DFT results

Task: estimate the DFT-r2SCAN result for Sr6Ag5 (Immm).
Answer: DOS(EF) 0.85 per eV per atom

Task: estimate the DFT-r2SCAN result for Sc6Mg2N (Fm-3m).
Answer: volume 21.2 A^3/atom

Q: What does DFT-r2SCAN give for DyCo2Si2 (I4/mmm)?
A: The 5d-projected electron count per Dy site in the occupied bands is 2.3, the Dy 5d-band center vs. EF (occupied states) is -3.15 eV, the 3d-projected electron count per Co site in the occupied bands is 8.0, the Co 3d-band center vs. EF (occupied states) is -2.18 eV, the 3p-projected electron count per Si site in the occupied bands is 3.0 and the Si 3p-band center vs. EF (occupied states) is -3.79 eV.

Q: What does DFT-PBEsol give for Ge replacing In (Ge_{In}) (site 1 of 5) in In5AlP4Sb2 (P1) (substitution level 1/20) (remark: doubtful)?
A: The substitution energy E_sub is 0.45 eV.

Q: What does DFT-r2SCAN give for Mn2FeSi (I4/mmm)?
A: The DOS(EF) is 0.43 per eV per atom.

Task: estimate the DFT-r2SCAN result for La2MnAgC (P4/mmm).
Answer: E_f -0.24 eV/atom

Q: What does DFT-HSE06 give for Ni2CuSn (I4/mmm) (biaxially strained by -1% in the (001) plane) (remark: doubtful: it relaxed to a cell whose proportions differ from the given one's by over 8%)?
A: The frequency of the lowest Γ-point optical mode (negative values denote imaginary frequencies) is 155.0 1/cm.

Task: estimate the PET-MAD-S 1.6 (machine-learned potential) result for Hg2SiTe4 (I-42m).
Answer: second-order elastic constant C44 19.35 GPa, ν (Hill average) 0.297, longitudinal sound velocity vl (polycrystalline) 2.497 km/s, vt (polycrystal) 1.341 km/s and θD from elastic constants 136.5 K

Task: estimate the DFT-r2SCAN result for MgZrRh2 (P4/mmm).
Answer: ε′(633 nm) 0.52 and imaginary relative permittivity (2nk) at 633 nm 20

Task: estimate the r2SCAN+rVV10 result for CsK2Tl3I6 (C2/m).
Answer: zz component of the Cs electric-field-gradient tensor in its principal axis system -2.56 ×10²¹ V/m², electric field gradient asymmetry η at the cesium nucleus 0.10, magnitude of CQ(Cs) 0.213 MHz, highest NQR transition frequency for Cs 0.046 MHz, zz component of the K electric-field-gradient tensor in its principal axis system -0.38 ×10²¹ V/m² and electric field gradient asymmetry η at the potassium nucleus 0.05

Task: estimate the HISS result for Zn replacing Pd (Zn_{Pd}) in VPdNi4 (F-43m) (substitution level 1/4).
Answer: DOS near EF (about ±0.4 eV) 0.561 states/eV per atom

Task: estimate the DFT-r2SCAN result for NpMgPd6 (P4/mmm).
Answer: volume 16.4 A^3/atom